Calculated properties

Q: What does r²SCAN+rVV10 give for Sr5As4 [Cmce]?
A: The hole effective mass along c is 0.45 m₀ and the hole effective mass along [010] is 0.79 m₀.

Q: What does r²SCAN+U give for Li12Mo5O17 [#2]?
A: The hole band mass in a direction inclined at 2° to [100] is 2.5 m₀.

Q: What does r2SCAN give for Ba3MgSi2O8 [P-3]?
A: The hole effective mass mh* in the (001) plane is 18 m₀ and the hole effective mass along c is 2.2 m₀.

Q: What does r2SCAN give for CrMg2N4Sr [#31]?
A: The hole effective mass along c is 1.3 m₀, the hole effective mass along [010] is 3.1 m₀ and the hole effective mass along [100] is 3.2 m₀.

Task: estimate the r2SCAN result for CdMg2S3 [#43].
Answer: hole effective mass along [100] 1.0 m₀, hole effective mass along c 1.6 m₀ and hole effective mass along [010] 3.3 m₀

Task: estimate the r²SCAN+rVV10 result for HgCdGeSe4 [I-4].
Answer: hole effective mass mh* in the (001) plane 0.68 m₀ and hole effective mass along c 0.72 m₀

Q: What does r2SCAN give for GdAgS2 [P41212]?
A: The hole effective mass mh* in the (001) plane is 1.1 m₀ and the hole effective mass along c is 2.8 m₀.

Q: What does r²SCAN+U give for Li3Mn2Cl7 [Cmc21]?
A: The hole effective mass along c is 3.7 m₀, the hole effective mass along [100] is 19 m₀ and the hole effective mass along [010] is 24 m₀.

Q: What does r²SCAN+rVV10 give for Br6Na2Nb [#148]?
A: The hole effective mass mh* in the (001) plane is 5.3 m₀ and the hole effective mass along c is 2.9 m₀.

Task: estimate the r²SCAN+rVV10 result for C10H10Cl3MnN2O [#2].
Answer: hole effective mass at 15° from [111] 40 m₀

Task: estimate the r²SCAN+rVV10 result for Bi2CaCdK2 [#72].
Answer: hole effective mass along c 0.66 m₀, hole effective mass along [100] 1.2 m₀ and hole effective mass along [010] 30 m₀

Q: What does r2SCAN give for Ba2FeScAsO3 [P4/nmm]?
A: The hole effective mass mh* in the (001) plane is 1.0 m₀.

Task: estimate the r²SCAN+U result for KMnHP3O10 [C2/c].
Answer: effective mass of holes at 2° to the c-axis 3.0 m₀, hole effective mass along [010] 3.2 m₀ and hole effective mass at 2° from the normal to the bc plane 44 m₀

Task: estimate the r²SCAN+rVV10 result for C26H32N4O8Zn [P-1].
Answer: hole effective mass along [010] 7.3 m₀

Q: What does r²SCAN+U give for MnInF5 [C2/c]?
A: The hole effective mass along [100] is 3.3 m₀ and the hole effective mass along [010] is 8.3 m₀.

Task: estimate the r2SCAN result for Li2GaBO4 [I-4].
Answer: hole effective mass mh* in the (001) plane 3.8 m₀ and hole effective mass along c 2.7 m₀

Task: estimate the r2SCAN result for AtBa2H3 [#164].
Answer: hole effective mass mh* in the (001) plane 0.34 m₀ and hole effective mass along c 16 m₀

Q: What does r²SCAN+rVV10 give for GeSe3Si [#12]?
A: The hole effective mass along [010] is 0.33 m₀, the hole effective mass at 5° from the normal to the bc plane is 3.9 m₀ and the effective mass of holes at 5° to the c-axis is 13 m₀.

Q: What does r2SCAN give for Sr2BiAlO6 [P21/c]?
A: The hole effective mass along [010] is 1.6 m₀, the hole effective mass along [100] is 1.8 m₀ and the hole effective mass perpendicular to the ab plane is 2.2 m₀.

Q: What does r²SCAN+rVV10 give for K2S6Sc2Zr [#12]?
A: The hole effective mass along [100] is 0.46 m₀, the hole effective mass along [010] is 0.47 m₀ and the hole effective mass perpendicular to the ab plane is 17 m₀.

Q: What does r²SCAN+rVV10 give for SiC6N4H8F6 [#65]?
A: The hole effective mass along [010] is 0.71 m₀ and the hole effective mass along [100] is 2.1 m₀.

Q: What does r2SCAN give for BiLuO4 [#13]?
A: The hole band mass in a direction inclined at 28° to [100] is 1.6 m₀, the hole eff. mass (28° from ab-plane normal) is 3.0 m₀ and the hole effective mass along [010] is 10 m₀.

Task: estimate the r2SCAN result for DyPrS3 [#62].
Answer: hole effective mass along [100] 0.81 m₀, hole effective mass along [010] 0.99 m₀ and hole effective mass along c 1.2 m₀

Task: estimate the r²SCAN+rVV10 result for Hg2OI [C2/c].
Answer: hole band mass in a direction inclined at 7° to [100] 0.70 m₀, hole effective mass along [010] 0.89 m₀ and hole eff. mass (7° from ab-plane normal) 2.1 m₀